Calculated properties

1. SnTi₁₆Sr₁₅O₄₈ (I4mm, #107): r2SCAN meta-GGA conventional cell volume (Z = 2) 1923 Å³
2. SnPbPo₂ (R-3m, #166): PET-MAD-S 1.6 (machine-learned potential) conventional cell volume (hexagonal axes, Z = 3) 429.2 Å³
3. ZrAg₇F₁₅ (Cm, #8): r2SCAN meta-GGA conventional cell volume 671.6 Å³, number of atoms in the cell 46
4. ZnTe (F-43m, #216): DFT (PBE) conventional cell volume 236.1 Å³, number of formula units Z 4
5. HfCa₄As₄ (C2/c, #15): r2SCAN meta-GGA conventional cell volume 1716 Å³, number of atoms in the cell 72
6. OsO2F (Imma): r²SCAN+rVV10 conventional cell volume 203.8 Å³, number of atoms in the cell 16, volume per atom 12.74 Å³
7. Sn2Ge2Se3Te (P4/mmm): DFT-LDA conventional cell volume 196.9 Å³, number of atoms in the cell 8
8. ZnErCsSe₃ (Cmcm, #63): RPBE conventional cell volume (Z = 4) 788.2 Å³
9. Be₁₇Nb₂ (R-3m, #166): r2SCAN meta-GGA conventional cell volume (hexagonal axes, Z = 3) 504.4 Å³
10. InAu (P2₁/m, #11): DFT (PBEsol) (remark: doubtful: it relaxed to a cell whose proportions differ from the given one's by over 8%) conventional cell volume 165.9 Å³, number of formula units Z 4
11. Os₂BSb (P2₁, #4): DFT (PBE) conventional cell volume 130.6 Å³, number of formula units Z 2
12. GaAlN₂ (P3m1, #156): DFT (PBE) conventional cell volume 44.82 Å³, number of formula units Z 1
13. Al₂CuAg (P4mm, #99): DFT (PBEsol) conventional cell volume (4 atoms) 59.42 Å³
14. ReTiNb₂ (P2/m, #10): DFT (PBE) conventional cell volume (Z = 1) 66.78 Å³
15. Cu₃PTe₄ (P-43m, #215): rSCAN conventional cell volume 205.2 Å³, number of formula units Z 1
16. AlMo₂Nb (P4/mmm, #123): DFT (PBEsol) conventional cell volume 63.12 Å³, number of atoms in the cell 4
17. W₄VC₅ (R-3m, #166): r2SCAN meta-GGA conventional cell volume (hexagonal axes, 30 atoms) 301.8 Å³
18. RuIn3 (P42/mnm): DFT (PBEsol) conventional cell volume 351.4 Å³, number of atoms in the cell 16
19. CaAsH (R3m): BLYP conventional cell volume (hexagonal axes, 9 atoms) 182.9 Å³, volume per atom 20.33 Å³
20. SnAu₂Sb (R-3m, #166): r2SCAN meta-GGA conventional cell volume (hexagonal axes) 277.0 Å³, number of atoms in the cell 12
21. CdBe₄Te₅ (I-4m2, #119): PET-OMat-S+D3(BJ) (machine-learned potential) conventional cell volume (Z = 2) 480.3 Å³, volume per atom 24.01 Å³
22. Co₇Ti₃ (C2/m, #12): SevenNet-0 (machine-learned potential) conventional cell volume (20 atoms) 237.5 Å³
23. Al₂FeMn (Pmmm, #47): r2SCAN meta-GGA conventional cell volume (4 atoms) 52.96 Å³
24. V₂Ta₂CN (Imm2, #44): PET-OMat-S (machine-learned potential) conventional cell volume (12 atoms) 151.8 Å³